r²SCAN+rVV10 run on orthorhombic Cs3LiCl4 (Amm2, #38) finished: net spin moment = 0.00 μ_B/atom
r²SCAN+rVV10 run on Sr3Zn3Sb4 (I-43d) finished: net spin moment = 0.00 μ_B/atom
r2SCAN run on hexagonal Li5NCl2 (P-6m2, #187) finished: net spin moment = 0.00 μ_B/atom
HSE06+D3 run on tetragonal TlBiO2 (P4mm, #99) finished: net spin moment = 0.00 μ_B/atom
r2SCAN run on BiNiSe2 (P4/nmm) (remark: the magnetic order is undecided) finished: net spin moment = 0.00 μ_B/atom
PBE run on hexagonal LiCrS2 (P63mc, #186) finished: net spin moment = 0.00 μ_B/atom
r2SCAN run on cubic KBH4 (F-43m) finished: net spin moment = 0.00 μ_B/atom
r2SCAN run on monoclinic Li4Ag2F11 (Cm, #8) finished: net spin moment = 0.00 μ_B/atom
r2SCAN run on monoclinic SnSiO4 (P2/c, #13) finished: net spin moment = 0.00 μ_B/atom
PBE run on tetragonal dimanganese nitride (P4/nmm, #129) finished: net spin moment = 0.20 μ_B/atom
r2SCAN run on monoclinic PbZr(AsO4)2 (C2/m, #12) finished: net spin moment = 0.00 μ_B/atom
r2SCAN run on monoclinic BaCd(CO3)2 (P21/m, #11) finished: net spin moment = 0.00 μ_B/atom
r²SCAN+D4 run on H5IO3 (Pc) finished: net spin moment = 0.00 μ_B/atom
r2SCAN run on rhombohedral scandium(III) selenide (R3m, #160) finished: net spin moment = 0.00 μ_B/atom
r2SCAN run on orthorhombic Ca2Si (Pnma) finished: net spin moment = 0.00 μ_B/atom
r2SCAN run on tetragonal Th2Au2Zn (P4/mbm, #127) finished: net spin moment = 0.00 μ_B/atom